DFT results

Q: What does DFT-r2SCAN give for LaRh3B in Pm-3m?
A: The magnetic moment at the Rh site is 0.20 Bohr magnetons.

Q: What does r2SCAN+rVV10 give for PuAgCl₆ in R3̄, No. 148?
A: The magnetic moment at the Ag site is -0.11 Bohr magnetons, the magnetic moment at the Pu site is 3.33 Bohr magnetons and the magnetic moment at the Cl site is -0.07 Bohr magnetons.

Q: What does DFT-r2SCAN give for Ra₂NpO₁₀P₂ in C2/m, No. 12?
A: The magnetic moment at the Np site is 0.80 Bohr magnetons.

Task: estimate the DFT-r2SCAN result for PuNaCs₂F₆ in Fm3̄m, No. 225.
Answer: magnetic moment at the Pu site 4.36 Bohr magnetons

Task: estimate the r2SCAN+U result for CrLi₅Br₂Cl₆ in Cmmm, No. 65.
Answer: magnetic moment at the Cr site 2.79 Bohr magnetons

Task: estimate the r2SCAN+rVV10 result for C₁₄H₆CaCuN₂O₈ in P2₁/c, No. 14.
Answer: magnetic moment at the Cu site 0.66 Bohr magnetons and magnetic moment at the N site 0.05 Bohr magnetons

Task: estimate the r2SCAN+rVV10 result for Sc₂MnRb₂Se₆ in C2/m, No. 12.
Answer: magnetic moment at the Mn site 3.34 Bohr magnetons

Task: estimate the DFT-r2SCAN result for Cr₄GeSiC₂ in P6̄m2, No. 187.
Answer: magnetic moment at the Ge site -0.11 Bohr magnetons, magnetic moment at the Si site 0.07 Bohr magnetons and magnetic moment at the C site -0.06 Bohr magnetons

Q: What does DFT-r2SCAN give for Al₃RhSc₂ in P6₃/mmc, No. 194?
A: The magnetic moment at the Sc site is 0.12 Bohr magnetons and the magnetic moment at the Rh site is -0.05 Bohr magnetons.

Task: estimate the DFT-r2SCAN result for CaCo2 in Fd-3m.
Answer: magnetic moment at the Ca site -0.22 Bohr magnetons and magnetic moment at the Co site 1.81 Bohr magnetons

Task: estimate the r2SCAN+U result for PtNi₂Ag₃O₆ in C2/m, No. 12.
Answer: magnetic moment at the Ni site 1.57 Bohr magnetons and magnetic moment at the Pt site -0.08 Bohr magnetons

Task: estimate the r2SCAN+rVV10 result for RhBa in R3̄m, No. 166.
Answer: magnetic moment at the Rh site 0.51 Bohr magnetons

Task: estimate the r2SCAN+U+rVV10 result for WTlRbBr₆ in P3̄1c, No. 163.
Answer: magnetic moment at the W site 1.42 Bohr magnetons

Task: estimate the DFT-r2SCAN result for V6CrFe2 in P-3m1.
Answer: magnetic moment at the Cr site -1.12 Bohr magnetons and magnetic moment at the Fe site 2.28 Bohr magnetons

Task: estimate the DFT-r2SCAN result for Al₄CuPt₃Th₂ in P4̄m2, No. 115.
Answer: magnetic moment at the Th site 0.05 Bohr magnetons

Task: estimate the r2SCAN+U+rVV10 result for MoBr₃Cl in C2/m, No. 12.
Answer: magnetic moment at the Mo site 1.95 Bohr magnetons